Computed values

With HSE06 with independent particles, at 589 nm, we obtain for TiGe2O6 [P4_2/mnm] (wavelength: 589) an index of refraction at λ = 589 nm (HSE06, if hν is below the direct bandgap) of 2.11 and a birefringence Δn at 589 nm from the HSE06 band structure (for a photon energy below the direct gap) of 0.137.